MACE-MPA-0 (machine-learned potential) run on Al₃NiMn₂ [#123] finished: formation energy = -0.4 eV per atom
r2SCAN+rVV10 run on Sc₂SO₁₀Se₂ [#14], no spin finished: formation energy = -2.1 eV per atom
MACE-MPA-0 (machine-learned potential) run on NiK₂Cl₅ [#107] finished: formation energy = -1.4 eV per atom
r2SCAN+D3(BJ)-ATM run on CsVOBr3Cl [P1] (remark: doubtful: it includes the strain energy of another functional's geometry) finished: formation energy = -1.7 eV per atom
r²SCAN run on inverse spinel Ga₂MgO₄ [#91] finished: formation energy = -2.4 eV per atom
SevenNet-l3i5 (machine-learned potential) run on W2TaSi2C5 [P3m1] finished: formation energy = 0.2 eV per atom
r2SCAN+rVV10 run on TiZr₄Te₈ [#12] finished: formation energy = -1.1 eV per atom
PBEsol run on FeY₃C [#63] finished: formation energy = 0.0 eV per atom
HSE06 run on GaFe₇ [#139] (remark: doubtful) finished: formation energy = -0.1 eV per atom
vdW-DF-cx run on Ni₄LaCaAs₄ [#123] finished: formation energy = -0.7 eV per atom
r²SCAN run on Nb₂Ba₂O₇ [#36] finished: formation energy = -3.2 eV per atom
SCAN+rVV10 run on CdSnSeTe [#26] finished: formation energy = -0.3 eV per atom